magnesium hafnate in No. 161; HSE06; κL along the highest-κL direction (HSE06, 300 K) 13.19 W/(m·K)